Calculated properties

r2SCAN meta-GGA gives trigonal gadolinium copper indium oxide (GdCu<sub>2</sub>InO<sub>4</sub>) in P-3m1, no. 164 a conventional cell volume (Z = 1) of 119.1 Å³.
PBE+U predicts that orthorhombic cesium silver chromium oxide (Cs<sub>2</sub>Ag<sub>3</sub>CrO<sub>4</sub>) in Ibam, no. 72 has a conventional cell volume (Z = 4) of 869.6 Å³ and a volume per atom of 21.74 Å³.
r2SCAN meta-GGA gives tetragonal PbMgSSe in P4/mmm, no. 123 a conventional cell volume (Z = 1) of 96.62 Å³ and a volume per atom of 24.16 Å³.
HISS gives cubic W-Ir-Ti-Al compound WIrTiAl in F-43m, no. 216 a conventional cell volume of 236.9 Å³ and a number of formula units Z of 4.